DFT results

CeNbN$_3$ (P2$_1$/m); r²SCAN; net magnetic moment μ: 0.00 μB/atom
Na$_2$PdSe$_2$ (Immm); HSE06; calculated energy gap: 1.04 eV
tetragonal Pt$_2$Si, under biaxial strain of -3% in the (001) plane; GGA-PBEsol; unit cell dimension a: 3.811 angstrom; lattice parameter c: 6.175 angstrom; density ρ: 15.49 g cm⁻³; avg. NN distance r$_{NN}$: 2.452 angstrom; minimum first-shell coordination distance d$_{min}$ of Pt: 2.452 angstrom; longest Pt–neighbour distance in the first coordination sphere: 3.088 angstrom; vs expt.: unstrained Pt2Si (I4/mmm): density 16.268 g/cm³ (X-ray); unstrained Pt2Si (α, ZrH2 type, I4/mmm): a = 3.933, c = 5.91 Å (at 34 at.% Si)
GeSi3 (P3m1), -3% biaxial strain in the (0001) plane; GGA-PBEsol; incompressibility: 106 GPa
Rb$_2$ZrBr$_6$ (Fm$\bar{3}$m); r²SCAN, of the electrons alone, at long wavelengths; birefringence magnitude: 0.000; refractive index: 1.848
EuSn(BO3)2 (R-3); r²SCAN; density ρ: 5.41 g cm⁻³; energy relative to competing phases: 26 meV atom⁻¹; atomisation energy per atom: 6.07 eV atom⁻¹; Fermi-level density of states: 0.17 per eV per atom
Cr2NbWO8 (Cmmm); r²SCAN; density ρ: 6.60 g cm⁻³; atomisation energy per atom: 6.17 eV atom⁻¹; Fermi-level density of states: 0.17 per eV per atom
CaCo2Sb2 (P4/nmm); GGA-PBE; V/N: 19.6 Å^3/atom
Rb3AgO (Pm-3m); r²SCAN; density ρ: 3.63 g cm⁻³; atomisation energy per atom: 2.17 eV atom⁻¹
MoRhP (P-62m); r²SCAN; V/N: 13.6 Å^3/atom
ZnO (P4$_2$/mnm); r²SCAN (remark: doubtful); average electronic part of the relative permittivity: 4.207; directionally averaged long-wavelength refractive index: 2.051; vs expt.: ZnO (P63mc): electronic permittivity 3.73, refractive index 2.01 (at 633 nm)
NbBeSi (P6$_3$/mmc); PBEsol, at 300 K with vibrations; atomic volume at room temperature with phonon contributions (PBEsol): 12.85 Å^3/atom